Computed values

With DFT-r2SCAN, we obtain for Bi3O4F in C2 a F 2p electron count per atom (filled states) of 5.7 and a mean energy of the filled fluorine 2p states measured from the valence band edge of -3.31 eV.
With DFT-r2SCAN, we obtain for tetragonal Ti$_{8}$PdAg$_{3}$ in P4/mmm, tetragonal a Ti 3d electron count per atom (filled states) of 2.9, a Ti 3d-band center vs. E$_{F}$ (occupied states) of -1.37 eV, a Pd 4d electron count per atom (filled states) of 9.3, a Pd 4d-band center vs. E$_{F}$ (occupied states) of -3.74 eV, an Ag 4d electron count per atom (filled states) of 9.8 and an Ag 4d-band center vs. E$_{F}$ (occupied states) of -5.42 eV.
Calculations on Ca5Cu2Ir2O12 in P1 with r2SCAN+U yield a Cu 3d electron count per atom (filled states) of 9.2, a mean energy of the filled copper 3d states measured from the valence band edge of -4.36 eV, an Ir 5d electron count per atom (filled states) of 6.4, a mean energy of the filled iridium 5d states measured from the valence band edge of -4.53 eV, an O 2p electron count per atom (filled states) of 5.1 and a mean energy of the filled oxygen 2p states measured from the valence band edge of -3.49 eV.
With DFT-r2SCAN, we obtain for monoclinic KSnF$_{5}$ in C2/c, monoclinic a K 3p electron count per atom (filled states) of 6.0, a mean energy of the filled potassium 3p states measured from the valence band edge of -8.65 eV, a Sn 5s electron count per atom (filled states) of 0.5, a mean energy of the filled tin 5s states measured from the valence band edge of -5.31 eV, a Sn 5p electron count per atom (filled states) of 0.6 and a mean energy of the filled tin 5p states measured from the valence band edge of -2.83 eV.
Calculations on G-phase Ti$_{6}$Ni$_{16}$Si$_{7}$ with DFT-r2SCAN yield a Ti 3d electron count per atom (filled states) of 2.9, a Ti 3d-band center vs. E$_{F}$ (occupied states) of -2.06 eV, a Ni 3d electron count per atom (filled states) of 8.9, a Ni 3d-band center vs. E$_{F}$ (occupied states) of -2.47 eV, a Si 3p electron count per atom (filled states) of 3.3 and a Si 3p-band center vs. E$_{F}$ (occupied states) of -4.56 eV.
Calculations on tetragonal Mg$_{2}$Pd$_{4}$Pt$_{2}$P in I4/mmm, tetragonal with DFT-r2SCAN yield a Pd 4d electron count per atom (filled states) of 9.4, a Pd 4d-band center vs. E$_{F}$ (occupied states) of -3.45 eV, a Pt 5d electron count per atom (filled states) of 9.1, a Pt 5d-band center vs. E$_{F}$ (occupied states) of -3.62 eV, a P 3p electron count per atom (filled states) of 3.4 and a P 3p-band center vs. E$_{F}$ (occupied states) of -6.47 eV.
Calculations on tetragonal ScFe$_{4}$Zn$_{8}$ in I4/mmm, tetragonal with DFT-r2SCAN yield a Sc 3d electron count per atom (filled states) of 2.1, a Sc 3d-band center vs. E$_{F}$ (occupied states) of -1.83 eV, a Fe 3d electron count per atom (filled states) of 6.9, a Fe 3d-band center vs. E$_{F}$ (occupied states) of -2.54 eV, a Zn 3d electron count per atom (filled states) of 10 and a Zn 3d-band center vs. E$_{F}$ (occupied states) of -7.45 eV.
Calculations on tetragonal La$_{7}$Bi$_{3}$N$_{2}$ in I4/mmm, tetragonal with r2SCAN+rVV10 yield a Bi 6p electron count per atom (filled states) of 3.6, a Bi 6p-band center vs. E$_{F}$ (occupied states) of -2.68 eV, a N 2p electron count per atom (filled states) of 3.8 and a N 2p-band center vs. E$_{F}$ (occupied states) of -3.42 eV.
Calculations on monoclinic Ca$_{3}$Au$_{4}$Sn$_{2}$ in C2/m, monoclinic with DFT-r2SCAN yield an Au 5d electron count per atom (filled states) of 9.7, an Au 5d-band center vs. E$_{F}$ (occupied states) of -4.70 eV, a Sn 5s electron count per atom (filled states) of 1.7, a Sn 5s-band center vs. E$_{F}$ (occupied states) of -7.44 eV, a Sn 5p electron count per atom (filled states) of 3.5 and a Sn 5p-band center vs. E$_{F}$ (occupied states) of -2.70 eV.
Calculations on orthorhombic PbS$_{2}$ in Pnnm, orthorhombic with r2SCAN+rVV10 yield a Pb 6s electron count per atom (filled states) of 1.9, a mean energy of the filled lead 6s states measured from the valence band edge of -7.83 eV, a Pb 6p electron count per atom (filled states) of 1.5, a S 3p electron count per atom (filled states) of 4.4 and a mean energy of the filled sulfur 3p states measured from the valence band edge of -3.83 eV.
With DFT-r2SCAN, we obtain for rhombohedral CuInS$_{2}$ in R3m, rhombohedral a Cu 3d electron count per atom (filled states) of 9.7, a mean energy of the filled copper 3d states measured from the valence band edge of -2.27 eV, an In 5s electron count per atom (filled states) of 1.0, a mean energy of the filled indium 5s states measured from the valence band edge of -6.90 eV, an In 5p electron count per atom (filled states) of 1.6 and a S 3p electron count per atom (filled states) of 4.8.
With r2SCAN+U, we obtain for monoclinic KCoFe(PO$_{4}$)$_{2}$ in P2$_{1}$/c, monoclinic a P 3p electron count per atom (filled states) of 1.0, a mean energy of the filled phosphorus 3p states measured from the valence band edge of -5.68 eV, an O 2p electron count per atom (filled states) of 5.1 and a mean energy of the filled oxygen 2p states measured from the valence band edge of -3.49 eV.